Computed values

Crystal; Space group; Theory; Result
V₂ZrCrN₄; Pmmm; TM; "unit cell volume (8 atoms) 77.92 Å³; volume per atom 9.740 Å³"
bcc tin; Im-3m; DFT (LDA); conventional cell volume (2 atoms) 52.35 Å³
ZnNi₃TiSiO₈; R3m; DFT-PBEsol; "unit-cell volume (hexagonal axes) 410.9 Å³; number of formula units Z 3"
SbVO₄; I4₁/amd; DFT-r2SCAN; volume of the unit cell (24 atoms) 323.9 Å³
Pb₂TeS; P4/mmm; LAK; unit cell volume (4 atoms) 133.2 Å³
Ba3Sn2O7; Cmmm; DFT-r2SCAN; "unit cell volume 377.9 Å³; number of formula units Z 2; volume per atom 15.75 Å³"
TiNbMoZn; P4mm; PET-OMat-S (machine-learned potential); "volume of the unit cell 65.24 Å³; number of atoms in the cell 4"
In8Bi4Se3S; C222; PET-OMat-S (machine-learned potential); "unit-cell volume 912.9 Å³; number of formula units Z 2; volume per atom 28.53 Å³"